r2SCAN with HSE06 band edges predicts that N on O's site in YOF (P21/c) has a (3+/2+) charge transition level above the VBM of 0.94 eV, a (3+/2+) charge transition level below the CBM of 5.72 eV, a (2+/0) charge transition level above the VBM of 1.81 eV, a (2+/0) charge transition level below the CBM of 4.85 eV, a (0/-) charge transition level above the VBM of 2.52 eV and a (0/-) charge transition level below the CBM of 4.14 eV. DFT-HSE06 gives the point defect Ru(i) in α-Al2O3 (remark: further charges may be stable) a (3+/2+) charge transition level above the VBM of 1.70 eV, a (3+/2+) charge transition level below the CBM of 6.40 eV, a (2+/+) charge transition level above the VBM of 5.42 eV and a (2+/+) charge transition level below the CBM of 2.67 eV.